Q: What does r2SCAN+rVV10 with HSE06 band edges give for F4̄3m TaRuSb (110) with a Fd3̄m La₂Zr₂O₇ (110) overlayer?
A: The valence-band edge of La₂Zr₂O₇ above that of TaRuSb is -3.35 eV and the conduction-band edge of La₂Zr₂O₇ above that of TaRuSb is 0.954 eV.

Task: estimate the r2SCAN+rVV10 with HSE06 band edges result for R3̄m RbYS₂ (0001) with a P4/nmm NdOCl (001) overlayer (remark: 4f levels left out).
Answer: valence-band edge of NdOCl above that of RbYS₂ -5.36 eV and conduction-band edge of NdOCl above that of RbYS₂ -2.64 eV